Calculated properties

PBEsol run on RhW in P4/nmm finished: unit cell volume (8 atoms) = 116.8 Å³
HSE06 run on Hf2TiSi2 in C2/m finished: unit cell volume = 347.7 Å³, number of formula units Z = 4
PBEsol run on Ga6P2As3Sb in P3m1 finished: unit cell volume = 223.9 Å³, number of atoms in the cell = 12
r2SCAN run on GaHgNi in P42/mmc finished: unit cell volume (6 atoms) = 104.4 Å³
r2SCAN run on ordered LiMg0.5Zn0.5N in I-42d finished: unit cell volume = 236.6 Å³, number of atoms in the cell = 24
r²SCAN+rVV10 run on Ti2CN4 in Pnma finished: unit cell volume = 264.6 Å³, number of atoms in the cell = 28, volume per atom = 9.450 Å³
SevenNet-l3i5 (machine-learned potential) run on Sc2BiLaO6 in P3m1 finished: unit cell volume (Z = 1) = 139.6 Å³
r²SCAN+rVV10 run on Pd3Nb2Se8 in Pbam finished: unit cell volume = 580.6 Å³, number of atoms in the cell = 26
r2SCAN run on InBiAu2O4 in P-3m1 finished: unit cell volume (8 atoms) = 132.1 Å³
r2SCAN run on Al6AuBa in P4/mmm finished: unit cell volume (8 atoms) = 169.3 Å³, volume per atom = 21.16 Å³
rigid-ion Morse (force field) run on Sn3GeO8 in Pmmm finished: unit cell volume = 135.8 Å³, number of formula units Z = 1
PBEsol run on Cu4SiGeSe6 in Cm finished: unit cell volume = 500.4 Å³, number of atoms in the cell = 24
MACE-MPA-0 (machine-learned potential) run on Cu4Ag2AsPS8 in Pm finished: unit cell volume (Z = 1) = 312.1 Å³
r2SCAN run on Zr2BiO2 in I4/mmm finished: unit cell volume = 163.0 Å³, number of atoms in the cell = 10, volume per atom = 16.30 Å³
PBEsol run on Zn2SiO4 in Pbam finished: unit cell volume = 127.6 Å³, number of formula units Z = 2
SOGGA run on Co2Ni2GePb in P4mm finished: unit cell volume (6 atoms) = 79.86 Å³, volume per atom = 13.31 Å³
PET-OMat-S (machine-learned potential) run on Sn2NiAu in P3m1 finished: unit cell volume = 242.9 Å³, number of atoms in the cell = 12
r2SCAN run on Ta2O5 in Cmmm finished: unit cell volume (14 atoms) = 193.0 Å³, volume per atom = 13.79 Å³
BEEF-vdW run on Nb5Ge3 in I4/mcm finished: unit cell volume (32 atoms) = 540.8 Å³
PBEsol run on HfGd3O in P-4m2 finished: unit cell volume (Z = 1) = 109.4 Å³
r2SCAN run on Rb2P3 in Fmmm finished: unit cell volume = 1286 Å³, number of atoms in the cell = 40
r2SCAN run on RhCa in Cmcm finished: unit cell volume = 328.5 Å³, number of formula units Z = 8
PBEsol run on WSnK2O6 in Fm-3m finished: unit cell volume = 508.1 Å³, number of atoms in the cell = 40
PET-OMAD-S (machine-learned potential) run on CuAl2-type CuIn2 in I4/mcm finished: unit cell volume (12 atoms) = 230.5 Å³
Stillinger-Weber (force field) run on Cd2ZnSe3 in I212121 finished: unit cell volume = 598.9 Å³, number of formula units Z = 4
PET-MAD-S 1.6 (machine-learned potential) run on Ba8NBi4F in C2/m finished: unit cell volume = 1077 Å³, number of formula units Z = 2
r2SCAN run on AuSb2 in Pa-3 finished: unit cell volume = 305.4 Å³, number of formula units Z = 4
PET-MAD-S 1.6+D3(BJ) (machine-learned potential) run on Bi4SSe3Te2 in C2/m finished: unit cell volume = 603.6 Å³, number of atoms in the cell = 20
HSE06 run on NiCe in Cmcm finished: unit cell volume = 159.4 Å³, number of formula units Z = 4
rev-vdW-DF2 run on SrBrI in P3m1 finished: unit cell volume = 122.0 Å³, number of formula units Z = 1
PET-OMat-S (machine-learned potential) run on Fe2Cu2Te3S in C2 (remark: not the ground state) finished: unit cell volume = 359.9 Å³, number of formula units Z = 2
rVV10 run on YLa3O4Br2I2 in I4mm finished: unit cell volume = 573.8 Å³, number of formula units Z = 2